Simulation summary

MACE-MPA-0 (machine-learned potential) run on AuCu I, lithium substitutional on copper, 1/16 substitution finished: substitution energy = -1.04 eV
r2SCAN+SOC run on LaZnSbS (space group #166), phosphorus substitutional on antimony, 1/8 substitution finished: substitution energy = -0.02 eV
PET-OMAD-S (machine-learned potential) run on CoNiCuAl2 (space group P3m1), Pt substituting for Cu, 1 in 6 finished: substitution energy = -1.08 eV
BLYP run on Chevrel-phase Mo3Te4, nitrogen substitutional on tellurium (3-fold site), 1/16 substitution (remark: doubtful: it includes the strain energy of another functional's geometry) finished: substitution energy = 0.43 eV
hybrid DFT (HSE06) run on Ta4V3Rh (space group #123), molybdenum substitutional on vanadium (site 3 of 3), 1/12 substitution finished: substitution energy = -0.48 eV
DFT (LDA) run on rutile VO2, titanium substitutional on vanadium, 1/8 substitution (remark: doubtful: it includes the strain energy of another functional's geometry) finished: substitution energy = -1.82 eV
DFT (r2SCAN) run on NaCd4As3 (space group #166), magnesium substitutional on cadmium (3-fold site), 1/16 substitution finished: substitution energy = -1.03 eV
SCAN run on Cs2LiTlCl6 (space group #225), lead substitutional on lithium, 1/4 substitution (remark: doubtful: it includes the strain energy of another functional's geometry) finished: substitution energy = 2.03 eV
DFT (r2SCAN) run on NbIr (space group Pmma), V substituting for Nb (site 2 of 2), 1 in 12 finished: substitution energy = 0.22 eV
hybrid DFT (HSE06) run on HfZrCTe (space group P-3m1), Ta substituting for Hf, 1 in 8 finished: substitution energy = 1.26 eV
r2SCAN+D3(BJ) run on Ga3Al3B2P8 (space group R3m), As substituting for P (site 1 of 8), 1 in 24 finished: substitution energy = 0.06 eV
hybrid DFT (HSE06) run on ScGaAlN3 (space group #36), magnesium substitutional on scandium, 1/4 substitution finished: substitution energy = 3.90 eV
r2SCAN+SOC run on Hf2Pd9Sn (space group P4/mmm), Ta substituting for Hf, 1 in 4 (remark: doubtful: it includes the strain energy of another functional's geometry) finished: substitution energy = 1.84 eV
r2SCAN+SOC run on Hf3Zr4TaN8 (space group #166), scandium substitutional on zirconium (site 1 of 2), 1/8 substitution finished: substitution energy = -0.89 eV
TM run on CaLaBi6 (space group #123), indium substitutional on bismuth (next to 8 Bi and 4 Ca), 1/24 substitution (remark: doubtful: it includes the strain energy of another functional's geometry) finished: substitution energy = 0.09 eV
DFT (r2SCAN) run on ZrSnS4, bismuth substitutional on tin in a sheet, 1/6 substitution finished: substitution energy = 1.11 eV